Ag2AuSn (space group P-6m2, #187) by AM05 -> volume of the unit cell 75.98 Å³, number of atoms in the cell 4, volume per atom 18.99 Å³
CoMnP (space group Pnma, #62) by SevenNet-l3i5 (machine-learned potential) -> cell volume (12 atoms) 135.3 Å³, volume per atom 11.27 Å³
AsPuSe (space group P4/nmm, #129) by DFT (PBEsol) -> conventional cell volume 126.4 Å³, number of atoms in the cell 6
Fe7O24Sr8W (space group Pm-3m, #221) by r2SCAN+U -> unit cell volume 469.6 Å³, number of atoms in the cell 40, volume per atom 11.74 Å³
Al2Ga3P5 (space group R3m, #160) by DFT (PBE) -> volume of the conventional unit cell (hexagonal axes) 626.1 Å³, number of formula units Z 3
Fr4IBr3 (space group Im-3m) by r2SCAN+rVV10 -> volume of the conventional unit cell 690.9 Å³, number of atoms in the cell 16
ZrTi3CrN5 (space group I4mm) by MACE-MPA-0 (machine-learned potential) -> unit-cell volume (20 atoms) 201.9 Å³
HfRu2IrO8 (space group P2/m) by SevenNet-l3i5 (machine-learned potential) -> unit cell volume (Z = 1) 135.6 Å³, volume per atom 11.30 Å³
MgCdHgTe3 (space group C2221) by PET-MAD-S 1.6+D3(BJ) (machine-learned potential) -> unit cell volume 818.9 Å³, number of formula units Z 4, volume per atom 34.12 Å³
AlLaSe2 (space group P2_1/m, #11) by DFT (PBEsol) -> conventional cell volume 187.4 Å³, number of atoms in the cell 8
B16Hg4Sc3Zr6 (space group P3m1, #156) by DFT (r2SCAN) -> unit-cell volume (Z = 1) 363.4 Å³, volume per atom 12.53 Å³
Ag2AuS4Ta (space group Pmn2_1, #31) by r2SCAN+rVV10 -> conventional cell volume 349.4 Å³, number of formula units Z 2